Computed values

r2SCAN predicts that YbNaP$_{2}$S$_{6}$ in #2 has a unscreened plasma energy of free electrons of 0.43 eV, a least unscreened plasma energy over polarisations of 0.30 eV, a lowest plasmon of 18.46 eV, a sunlight absorbed by an opaque piece of 84 %, a daylight through a 10 nm film of 92 % and a width of hyperbolic range of 0.00 eV.
r2SCAN gives CrRh in Pmma a unscreened plasma energy of free electrons of 4.09 eV, a lowest plasmon of 10.04 eV, a plasmonic quality −ε1/ε2 at 633 nm of 0.24, a sunlight absorbed by an opaque piece of 33 %, a daylight through a 10 nm film of 16 % and a mean interband ε2 from 800 to 2500 nm of 67.
r2SCAN predicts that A15 Mo3Ga in Pm-3n has a unscreened plasma energy of free electrons of 4.34 eV, a lowest plasmon of 22.10 eV, a sunlight absorbed by an opaque piece of 38 %, a daylight through a 10 nm film of 13 % and a mean interband ε2 from 800 to 2500 nm of 51.
r2SCAN+rVV10 gives RbAg4Br7 in Immm a unscreened plasma energy of free electrons of 2.48 eV, a least unscreened plasma energy over polarisations of 0.37 eV, a lowest plasmon of 1.90 eV, a width of clear window above plasmon of 2.19 eV, a sunlight absorbed by an opaque piece of 61 % and a daylight through a 10 nm film of 96 %.
r2SCAN gives Au$_{2}$AgSr$_{2}$ in #71 a unscreened plasma energy of free electrons of 4.51 eV, a least unscreened plasma energy over polarisations of 3.59 eV, a lowest plasmon of 7.87 eV, a plasmonic quality −ε1/ε2 at 633 nm of 1.0, a sunlight absorbed by an opaque piece of 37 % and a daylight through a 10 nm film of 46 %.
r2SCAN gives GaRhRuSi in #216 a unscreened plasma energy of free electrons of 4.14 eV, a lowest plasmon of 20.04 eV, a sunlight absorbed by an opaque piece of 47 %, a daylight through a 10 nm film of 27 % and a mean interband ε2 from 800 to 2500 nm of 25.
r2SCAN gives SnNbScC in #186 a unscreened plasma energy of free electrons of 4.17 eV, a least unscreened plasma energy over polarisations of 3.14 eV, a lowest plasmon of 16.15 eV, a sunlight absorbed by an opaque piece of 48 %, a daylight through a 10 nm film of 22 % and a width of hyperbolic range of 0.00 eV.
r2SCAN predicts that Ca3MgAl in Pm-3m has a unscreened plasma energy of free electrons of 3.28 eV, a lowest plasmon of 10.21 eV, a plasmonic quality −ε1/ε2 at 633 nm of 0.75, a sunlight absorbed by an opaque piece of 36 %, a daylight through a 10 nm film of 46 % and a mean interband ε2 from 800 to 2500 nm of 32.
r2SCAN predicts that Ti$_{5}$Si$_{3}$N in #193 has a unscreened plasma energy of free electrons of 2.61 eV, a least unscreened plasma energy over polarisations of 2.32 eV, a lowest plasmon of 17.22 eV, a sunlight absorbed by an opaque piece of 47 %, a daylight through a 10 nm film of 24 % and a width of hyperbolic range of 0.00 eV.
r2SCAN gives InNi$_{2}$Er$_{2}$ in #65 a unscreened plasma energy of free electrons of 4.58 eV, a least unscreened plasma energy over polarisations of 2.80 eV, a lowest plasmon of 12.80 eV, a plasmonic quality −ε1/ε2 at 633 nm of 0.39, a sunlight absorbed by an opaque piece of 40 % and a daylight through a 10 nm film of 31 %.
r2SCAN gives Mg3PdIn3 in P63/mmc a unscreened plasma energy of free electrons of 5.83 eV, a least unscreened plasma energy over polarisations of 5.38 eV, a lowest plasmon of 11.71 eV, a plasmonic quality −ε1/ε2 at 633 nm of 0.81, a sunlight absorbed by an opaque piece of 22 % and a daylight through a 10 nm film of 15 %.
r2SCAN gives La2Pt4Ga3P in P-4m2 a unscreened plasma energy of free electrons of 4.00 eV, a least unscreened plasma energy over polarisations of 1.72 eV, a lowest plasmon of 12.56 eV, a plasmonic quality −ε1/ε2 at 633 nm of 0.33, a sunlight absorbed by an opaque piece of 41 % and a daylight through a 10 nm film of 34 %.
r2SCAN predicts that NbTi$_{3}$ in #139 has a unscreened plasma energy of free electrons of 4.06 eV, a least unscreened plasma energy over polarisations of 3.95 eV, a lowest plasmon of 9.85 eV, a plasmonic quality −ε1/ε2 at 633 nm of 0.07, a sunlight absorbed by an opaque piece of 36 % and a daylight through a 10 nm film of 24 %.
r2SCAN predicts that Ga$_{3}$ScLa in #63 has a unscreened plasma energy of free electrons of 2.74 eV, a least unscreened plasma energy over polarisations of 1.75 eV, a lowest plasmon of 13.43 eV, a sunlight absorbed by an opaque piece of 49 %, a daylight through a 10 nm film of 29 % and a width of hyperbolic range of 0.04 eV.
r2SCAN predicts that In$_{4}$PdNiSr$_{2}$ in #38 has a unscreened plasma energy of free electrons of 3.94 eV, a least unscreened plasma energy over polarisations of 3.46 eV, a lowest plasmon of 11.16 eV, a plasmonic quality −ε1/ε2 at 633 nm of 0.07, a sunlight absorbed by an opaque piece of 41 % and a daylight through a 10 nm film of 29 %.
r2SCAN gives In$_{2}$Ni$_{4}$Ca in #140 a unscreened plasma energy of free electrons of 3.36 eV, a least unscreened plasma energy over polarisations of 2.72 eV, a lowest plasmon of 11.98 eV, a plasmonic quality −ε1/ε2 at 633 nm of 0.24, a sunlight absorbed by an opaque piece of 41 % and a daylight through a 10 nm film of 34 %.